First-principles data

With PBEsol+D3(BJ), we obtain for trigonal cesium hexachlorocerate(IV) (Cs2CeCl6) (P-3m1, #164) a unit cell volume (9 atoms) of 265.7 Å³.
With LDA, we obtain for cubic CuGa7 (Fm-3m, #225) a unit cell volume of 514.1 Å³ and a number of formula units Z of 4.
Calculations on tetragonal Fe2CoAl2 (I4/mmm, #139) with r²SCAN yield a unit cell volume (Z = 2) of 120.5 Å³.
With r²SCAN, we obtain for In3Al3N4As2 (P3m1) a unit cell volume (12 atoms) of 201.5 Å³ and a volume per atom of 16.79 Å³.
With r²SCAN, we obtain for CaAgP (F-43m) a volume of the conventional unit cell of 262.5 Å³ and a number of formula units Z of 4.
With r2SCAN+rVV10, we obtain for triclinic Y6MnBr10 (P-1, #2) a cell volume (Z = 1) of 518.7 Å³.
With vdW-DF-C09, we obtain for RuO2 (C2/m) a conventional cell volume (18 atoms) of 197.7 Å³.
Calculations on rhombohedral InGaN2 (R-3m, #166) with optB88-vdW yield a volume of the unit cell (hexagonal axes) of 139.3 Å³ and a number of formula units Z of 3.
Calculations on Ag2InS2I (I-4m2) with r2SCAN+rVV10 yield a volume of the conventional unit cell of 325.2 Å³ and a number of formula units Z of 2.
With PET-MAD-S 1.6 (machine-learned potential), we obtain for trigonal Sc2PdGa3 (P3m1, #156) a unit-cell volume of 108.0 Å³ and a number of formula units Z of 1.
With HSE06, we obtain for rhombohedral Ba3PtAu2P3 (R32, #155) a cell volume (hexagonal axes, Z = 3) of 679.4 Å³.
Calculations on trigonal Ta2V3CN4 (P3m1, #156) with PET-OMat-S (machine-learned potential) yield a conventional cell volume of 97.11 Å³ and a number of atoms in the cell of 10.